DFT results

We ran PBEsol on Sr2N2H (space group C2/c) and found that its K0 is 42 GPa.
We ran r²SCAN on RbAgPtF6 (space group P312) and found that its K0 is 23 GPa.
When BaMg2Zn2 (space group C2/m, no. 12) is calculated with r²SCAN, the K0 is 28 GPa.
When Ba6Nb2O11 (space group P1, no. 1) is calculated with r²SCAN, the K0 is 87 GPa.
We ran r²SCAN on La2Ti2O7 (space group C2/m) and found that its K0 is 93 GPa.
When Y2CoZnC (space group P4/mmm) is calculated with r²SCAN, the K0 is 99 GPa.
When LaNi2Zn3 (space group P6/mmm, no. 191) is calculated with r²SCAN, the K0 is 106 GPa.
When NaGeNbO5 (space group P2_1/c, no. 14) is calculated with r²SCAN, the K0 is 81 GPa.
When La6AlSb2 (space group P-62m, no. 189) is calculated with r2SCAN+rVV10, the K0 is 47 GPa.
When LiTlHfF6 (space group P312, no. 149) is calculated with PBEsol, the K0 is 27 GPa.
When InIrSe3 (space group R-3) is calculated with r2SCAN+rVV10, the K0 is 55 GPa.
We ran r²SCAN on Ru5PdGa6 (space group Immm, no. 71) and found that its K0 is 216 GPa.
When monoclinic GeP is calculated with r2SCAN+rVV10, the K0 is 34 GPa.
When AuIn (space group Cmcm) is calculated with r²SCAN, the K0 is 83 GPa.
When Ca4BiS2Br (space group I4/mmm, no. 139) is calculated with PBEsol, the K0 is 44 GPa.
We ran SevenNet-l3i5 (machine-learned potential) on Ta4V3 (space group P6/mmm, no. 191) and found that its K0 is 180 GPa.
When ScNi4Ga (space group F-43m, no. 216) is calculated with r²SCAN, the K0 is 171 GPa.
We ran r²SCAN on Y2Si3O3N4 (space group P2_1, no. 4) and found that its K0 is 170 GPa.
When Co (space group Fm-3m) is calculated with r²SCAN, the K0 is 212 GPa. In experiments on Co (Fm-3m), the bulk modulus is 187 GPa (fcc).
When Pd2NiAu3Sn6 (space group C2/m, no. 12) is calculated with MACE-MPA-0 (machine-learned potential), the K0 is 85 GPa.
We ran PBEsol on TiCu3Al (space group Cmcm, no. 63) and found that its K0 is 152 GPa.
When ErWC2 (space group Pnma, no. 62) is calculated with r²SCAN, the K0 is 224 GPa.
We ran r²SCAN on Ba3CaIrO6 (space group R-3c, no. 167) and found that its K0 is 104 GPa.
When Sr2VO(PO4)2 (space group Cc, no. 9) is calculated with r2SCAN+U, the K0 is 106 GPa.